Computed values

HfS₂ (space group R3̄m, rhombohedral) was studied in r2SCAN+rVV10, where its average electron effective mass equals 0.49 m₀.